Calculations on a neutral iridium monovacancy in TaIrSi (Pnma) (cell size N_atoms = 24) with vdW-DF-C09 yield a density of electronic states g(E) within roughly 0.4 eV on either side of the Fermi level of 0.404 states/eV per atom.
With WC, we obtain for Ta6Mo2W3Co (Immm) a density of electronic states g(E) within roughly 0.4 eV on either side of the Fermi level of 0.665 states/eV per atom.
With rev-vdW-DF2, we obtain for Cr3Pd (Pm-3n) a density of electronic states g(E) within roughly 0.4 eV on either side of the Fermi level of 1.378 states/eV per atom.
Calculations on B5N3AsP (Amm2) with TPSS yield a density of electronic states g(E) within roughly 0.4 eV on either side of the Fermi level of 0.134 states/eV per atom.
With PBEsol, we obtain for lithium superoxide (Pa-3) (10 GPa) a density of electronic states g(E) within roughly 0.4 eV on either side of the Fermi level of 1.069 states/eV per atom.
Calculations on As substituting for Co in Co2AlSi2 (P-3m1) (8.33% As) with PBEsol yield a density of electronic states g(E) within roughly 0.4 eV on either side of the Fermi level of 0.295 states/eV per atom.
Calculations on LaY5As6 (C2/m) with r2SCAN yield a density of electronic states g(E) within roughly 0.4 eV on either side of the Fermi level of 0.085 states/eV per atom.
Calculations on zinc on the platinum site (4-fold site) in diplatinum silicide (P31m) (sublattice concentration 1/18) with optB88-vdW yield a density of electronic states g(E) within roughly 0.4 eV on either side of the Fermi level of 0.142 states/eV per atom.
With LDA, we obtain for Ag8Zn2Ga (C2/m) a density of electronic states g(E) within roughly 0.4 eV on either side of the Fermi level of 0.269 states/eV per atom.
With PBEsol+SOC, we obtain for Y3LuB4 (Cm) a density of electronic states g(E) within roughly 0.4 eV on either side of the Fermi level of 0.652 states/eV per atom.
With PBEsol, we obtain for Be substituting for In in phi-AgIn2 (I4/mcm) (1 in 16) a density of electronic states g(E) within roughly 0.4 eV on either side of the Fermi level of 0.363 states/eV per atom.
With HSE06, we obtain for BaNb5O8 (P4/m) a density of electronic states g(E) within roughly 0.4 eV on either side of the Fermi level of 0.127 states/eV per atom.